Simulation summary

DFT-PBEsol gives ZrN (P63/mmc) a unit cell volume of 47.18 Å³ and a number of formula units Z of 2.